Computed values

formula  symmetry  system  theory  result  measured
hcp elemental iron (Fe)  P63/mmc  strained +3.6% in shear between [11-20] and [1-100]  PBEsol+DMFT  linear specific heat coefficient γ 4.243 mJ/(mol K²)  unstrained Fe (Im-3m): Sommerfeld coefficient = 5.02 mJ/(mol K²) (low-temperature linear term, rough value)
rhombohedral Mn3NbP6O24  R3  -  r2SCAN+U  energy above the convex hull 44 meV atom⁻¹; density of states at the Fermi energy 0.36 per eV per atom; bare linear specific-heat coefficient γb 28.9 mJ/(mol K²); density ρ 3.25 g/cc  -
SrPd2GaAs  P4/nmm  -  r2SCAN meta-GGA  energy above the convex hull 97 meV atom⁻¹; cohesive energy per atom 3.95 eV per atom; density of states at the Fermi energy 0.63 per eV per atom; bare linear specific-heat coefficient γb 7.50 mJ/(mol K²); density ρ 7.48 g/cc  -
beta-MoB2  R-3m  -  PBEsol+DMFT  linear specific heat coefficient γ 2.409 mJ/(mol K²)  MoB2 (phase not stated): Sommerfeld coefficient = 3.39 mJ/(mol K²)
orthorhombic Ga2Zn6Au  Immm  -  r2SCAN meta-GGA  energy above the convex hull 56 meV atom⁻¹; cohesive energy per atom 2.02 eV per atom; density of states at the Fermi energy 0.29 per eV per atom; bare linear specific-heat coefficient γb 6.21 mJ/(mol K²); density ρ 7.68 g/cc; DFT+SOC formation energy -0.030 eV per atom  -
trigonal erbium oxyselenide (Er2O2Se)  P-3m1  -  r2SCAN meta-GGA  vibrational contribution to the entropy at 50 K 11.0 J/(mol K); vibrational contribution to the entropy at 100 K 40.0 J/(mol K); vibrational contribution to the entropy at 200 K 93.0 J/(mol K); vibrational contribution to the entropy at 298 K 133.0 J/(mol K); vibrational contribution to the entropy at 600 K 213.0 J/(mol K); vibrational contribution to the entropy at 1000 K 275.0 J/(mol K)  -
orthorhombic V2CrCN2  Fmmm  under biaxial strain of +1% in the (001) plane, other dimensions fixed  PBEsol+DMFT  linear specific heat coefficient γ 22.038 mJ/(mol K²)  -
tetragonal YBaK2F8  I-4m2  -  r2SCAN meta-GGA  energy above the convex hull 76 meV atom⁻¹; cohesive energy per atom 4.74 eV per atom; density of states at the Fermi energy 0.67 per eV per atom; bare linear specific-heat coefficient γb 18.8 mJ/(mol K²); density ρ 3.61 g/cc  -